With PBEsol, with HSE06's band energies, we obtain for B3 magnesium monosulfide a momentum relaxation time of holes of 8 fs, a hole mobility from full matrix elements, along the best axis of 8 cm²/(V s), a size of the Seebeck coefficient with 10¹⁸ holes per cm³, by that model of 630 μV/K, a holes' density-of-states mass on HSE06's bands of 3.52 mₑ, a weighted electron mobility, the mobility times the density-of-states mass to the power 3/2 of 34 cm²/(V s) and a weighted hole mobility, the mobility times the density-of-states mass to the power 3/2 of 55 cm²/(V s).
With PBEsol, with HSE06's band energies, we obtain for calcite-type indium(III) borate (remark: not converged) a momentum relaxation time of holes of 6 fs, a hole mobility along c, where the crystal is tetragonal, trigonal or hexagonal of 3 cm²/(V s), a hole mobility from full matrix elements, along the best axis of 7 cm²/(V s), a weighted hole mobility, the mobility times the density-of-states mass to the power 3/2 of 83 cm²/(V s), a hole mobility in the basal plane, where the crystal is tetragonal, trigonal or hexagonal of 7 cm²/(V s) and an ambipolar mobility of 10.9 cm²/(V s).
With PBEsol, with HSE06's band energies, we obtain for Zn3BeTe4 in I-42m, no. 121 (carriers: both) a momentum relaxation time of holes of 43 fs, a size of the Seebeck coefficient with 10¹⁸ holes per cm³, by that model of 410 μV/K, an acoustic phonons' share of the holes' resistance, to the nearest 5% of 10 %, a holes' density-of-states mass on HSE06's bands of 0.58 mₑ and an ambipolar mobility of 246.9 cm²/(V s).